Cu2 O2 Pb1 Sr1 Te2 [#156]
functional: PBEsol+DMFT
linear specific heat coefficient γ: 7.792 mJ/(mol K²)